Computed values

r2SCAN+rVV10 with HSE06 band edges predicts that a Teᵢ center in Zn₃BeTe₄ (P-43m, no. 215) has a donor level (1+/0) above E_v of 0.34 eV, a donor level (1+/0) below E_c of 2.44 eV, a transition level (0/2-) above E_v of 2.07 eV and a transition level (0/2-) below E_c of 0.71 eV. HSE gives a Nd_Zn center in Zn₄P₆N₁₂S (I-43m, no. 217) (remark: 4f levels left out) a donor level (1+/0) above E_v of 4.76 eV, a donor level (1+/0) below E_c of 1.06 eV, an acceptor level (0/1-) above E_v of 5.19 eV, an acceptor level (0/1-) below E_c of 0.64 eV, a double acceptor level (1-/2-) above E_v of 5.36 eV and a double acceptor level (1-/2-) below E_c of 0.47 eV.